Calculated properties

CaMg3Au2 intermetallic (space group Pmc21, no. 26)
functional: r2SCAN
ε″ (interband, 3 eV): 6.0
ε″ (interband, 5 eV): 3.2

Sr2CaGa2P4 (space group P1), +0.5% uniaxial strain along [100]
functional: PET-MAD-S 1.6 (machine-learned potential)
volume per atom: 24.1 A^3/atom